formula	space group	case	functional	remark	result
CaNiSi₂O₆ clinopyroxene (110) surface	-	O (out of SiO₂) termination above SiO (out of SiO₂) and O	r²SCAN+U	-	offset of occupied surface levels above the VB edge 0.61 eV; offset of the empty surface band minimum below the bulk CBM 1.20 eV; scalar surface stress ½ Tr f (positive if tensile) 2.2 N/m
Ba₂MnO₃ (010) surface	C2/c, no. 15	2 Ba termination above 2 O	r²SCAN+U	-	offset of occupied surface levels above the VB edge 0.34 eV; scalar surface stress ½ Tr f (positive if tensile) 1.4 N/m
SrIrO4	C2/c	(111) surface, ending in O over O and O	r2SCAN	-	offset of occupied surface levels above the VB edge 0.43 eV; scalar surface stress ½ Tr f (positive if tensile) -0.1 N/m
BaMgF₄ (100) surface	Cmcm, no. 63	BaMgF₄ termination above BaMgF₄	r2SCAN	-	offset of occupied surface levels above the VB edge 0.31 eV; scalar surface stress ½ Tr f (positive if tensile) 1.0 N/m
BaAu2S2	I41/amd	(101) surface, ending in half a plane of Au over BaS	r²SCAN+rVV10	-	offset of occupied surface levels above the VB edge 0.18 eV; scalar surface stress ½ Tr f (positive if tensile) 0.7 N/m
perovskite DyFeO₃ (121) surface	-	O termination above 2 O, O and O	r²SCAN+U	4f levels left out	offset of occupied surface levels above the VB edge 0.52 eV; scalar surface stress ½ Tr f (positive if tensile) 1.4 N/m